With r2SCAN, we obtain for BaAg2AlTe4 (I-42m) a unit cell volume (Z = 2) of 512.2 Å³ and a volume per atom of 32.01 Å³.
Calculations on Na2CdGe2Se6 (Cc) with vdW-DF3-opt2 yield a unit cell volume (44 atoms) of 1203 Å³ and a volume per atom of 27.35 Å³.
Calculations on In5Ga3Sb8 (I-4m2) with r2SCAN yield a unit cell volume of 1051 Å³ and a number of formula units Z of 2.
Calculations on rock-salt ZrN (Fm-3m) with PBEsol yield a unit cell volume (Z = 4) of 94.31 Å³ and a volume per atom of 11.79 Å³.
With PBEsol, we obtain for Sn5Pb7Si4 (P3m1) a unit cell volume (Z = 1) of 526.0 Å³.
Calculations on B2 FeAl with SevenNet-l3i5 (machine-learned potential) yield a unit cell volume of 23.66 Å³ and a number of formula units Z of 1.
Calculations on zinc-blende CdS (F-43m) with LDA yield a unit cell volume of 189.9 Å³, a number of atoms in the cell of 8 and a volume per atom of 23.74 Å³.
Calculations on LaPaO4 (I41/amd) with r2SCAN yield a unit cell volume of 336.7 Å³ and a number of formula units Z of 4.